Computed values

* B2 OsTi: DFT-PBE cell volume (2 atoms) 29.62 Å³